## Sr2GeS4 in P21/m
r2SCAN meta-GGA results
volume of the conventional unit cell: 355.4 Å³
number of formula units Z: 2

## FLuO in P4/nmm
r2SCAN+rVV10 results
unit cell volume (6 atoms): 74.94 Å³

## ZrNb4AlN6 in P3m1
DFT (PBEsol) results
unit-cell volume (12 atoms): 124.8 Å³

## AuCa2P in Fm-3m
PET-OMAD-S (machine-learned potential) results
volume of the unit cell (Z = 4): 349.6 Å³
volume per atom: 21.85 Å³

## MoAl5 in R-3c
HSE06 hybrid DFT results
cell volume (hexagonal axes, Z = 6): 547.0 Å³
volume per atom: 15.20 Å³

## I4OSr3 in P-1
r2SCAN+rVV10 results
volume of the unit cell (Z = 2): 552.5 Å³
volume per atom: 34.53 Å³

## Pt8S7Se in P1
r2SCAN meta-GGA results
conventional cell volume (16 atoms): 280.6 Å³

## Al4Ca in I4/mmm
MS1 results
unit cell volume (10 atoms): 213.8 Å³
volume per atom: 21.38 Å³

## GaAsO3 in P21
r2SCAN+rVV10 results
cell volume V: 133.4 Å³
number of formula units Z: 2

## CoFeIr2 in Pmmn
PET-OMat-S (machine-learned potential) results
cell volume V (Z = 2): 100.8 Å³

## LaMgPd in P-62m
r2SCAN meta-GGA results
cell volume (Z = 3): 216.4 Å³

## Ge2HfV2Zr in I4mm
PET-OMAD-S (machine-learned potential) results
unit cell volume (12 atoms): 195.2 Å³

## AlCo in P2_13
HSE06 hybrid DFT results
unit cell volume (Z = 4): 93.21 Å³
volume per atom: 11.65 Å³

## MnSn in P6/mmm
PET-OMat-S (machine-learned potential) results
volume of the unit cell (Z = 3): 111.0 Å³

## TeTi in P6_3/mmc
r2SCAN+rVV10 results
volume of the conventional unit cell: 91.28 Å³
number of formula units Z: 2

## AsIn5P4 in R3m
GFN1-xTB (tight binding) results
unit cell volume (hexagonal axes): 806.0 Å³
number of formula units Z: 3

## Ag2CuRu2 in I4/mmm
SevenNet-0 (machine-learned potential) results
unit cell volume: 152.7 Å³
number of atoms in the cell: 10

## HfSi4W2Zr in Pmmm
r2SCAN+SOC results
unit-cell volume: 126.5 Å³
number of atoms in the cell: 8

## Ge24MoNaSn6Te32 in Cm
r2SCAN+rVV10 results
unit-cell volume (128 atoms): 3622 Å³

## AlAu2Sr in P6_3/mmc
r2SCAN+rVV10 results
volume of the unit cell (Z = 2): 185.8 Å³

## K5Mn2S6 in C2/c
r2SCAN+rVV10 results
unit cell volume: 1506 Å³
number of formula units Z: 4
volume per atom: 28.97 Å³

## AuInNi in P6_3/mmc
DFT (PBEsol) results
unit cell volume (6 atoms): 94.33 Å³
volume per atom: 15.72 Å³

## AlAsGaSb in P3m1
PBE+D3 results
conventional cell volume: 106.5 Å³
number of atoms in the cell: 4
volume per atom: 26.64 Å³

## BeMg3N6P2 in P1
DFT-LDA results
volume of the conventional unit cell (12 atoms): 118.0 Å³

## AgAlCuPt in Pmmm
PET-MAD-S 1.6 (machine-learned potential) results
volume of the unit cell (Z = 1): 57.73 Å³

## Cl2Pd in Immm
r2SCAN+rVV10 results
volume of the conventional unit cell (6 atoms): 137.7 Å³
volume per atom: 22.95 Å³

## Nb3Te4 in P63/m
DFT (PBEsol) results
unit cell volume (14 atoms): 353.6 Å³

## AsBiCd2O6 in Cmc2_1
r2SCAN+rVV10 results
cell volume V (40 atoms): 554.0 Å³
volume per atom: 13.85 Å³

## Cd3MgSe4 in R3m
r2SCAN meta-GGA results
conventional cell volume (hexagonal axes, 24 atoms): 676.8 Å³

## Hf7Rh2B10 in Cmmm
r2SCAN meta-GGA results
unit-cell volume: 434.0 Å³
number of atoms in the cell: 38

## tetragonal Si2W
BLYP results
volume of the conventional unit cell: 85.80 Å³
number of formula units Z: 2
volume per atom: 14.30 Å³

## Ba2Bi2Zn in Ibam
DFT (PBEsol) results
unit cell volume (20 atoms): 727.8 Å³
volume per atom: 36.39 Å³